{"formula": "RbIn3S5", "sg": "P2/m", "xc": "r2SCAN+rVV10", "vibrational Helmholtz energy A_vib at 50 K [meV/atom]": 31, "vibrational Helmholtz energy A_vib at 100 K [meV/atom]": 27, "vibrational Helmholtz energy A_vib at 200 K [meV/atom]": 6, "vibrational Helmholtz energy A_vib at 298 K [meV/atom]": -26, "vibrational Helmholtz energy A_vib at 600 K [meV/atom]": -165, "vibrational Helmholtz energy A_vib at 1000 K [meV/atom]": -409}
{"formula": "KSCN", "sg": "Pbcm", "xc": "DFT (r2SCAN)", "vibrational Helmholtz energy A_vib at 50 K [meV/atom]": 73, "vibrational Helmholtz energy A_vib at 100 K [meV/atom]": 69, "vibrational Helmholtz energy A_vib at 200 K [meV/atom]": 50, "vibrational Helmholtz energy A_vib at 298 K [meV/atom]": 23, "vibrational Helmholtz energy A_vib at 600 K [meV/atom]": -96, "vibrational Helmholtz energy A_vib at 1000 K [meV/atom]": -307}
{"formula": "SnNiO₃", "sg": "R3c", "xc": "r2SCAN+U", "vibrational Helmholtz energy A_vib at 50 K [meV/atom]": 68, "vibrational Helmholtz energy A_vib at 100 K [meV/atom]": 67, "vibrational Helmholtz energy A_vib at 200 K [meV/atom]": 59, "vibrational Helmholtz energy A_vib at 298 K [meV/atom]": 45, "vibrational Helmholtz energy A_vib at 600 K [meV/atom]": -36, "vibrational Helmholtz energy A_vib at 1000 K [meV/atom]": -198}
{"formula": "Al₂Ag₂Se₃S", "sg": "C2", "xc": "DFT (r2SCAN)", "vibrational Helmholtz energy A_vib at 50 K [meV/atom]": 33, "vibrational Helmholtz energy A_vib at 100 K [meV/atom]": 27, "vibrational Helmholtz energy A_vib at 200 K [meV/atom]": 5, "vibrational Helmholtz energy A_vib at 298 K [meV/atom]": -28, "vibrational Helmholtz energy A_vib at 600 K [meV/atom]": -170, "vibrational Helmholtz energy A_vib at 1000 K [meV/atom]": -417}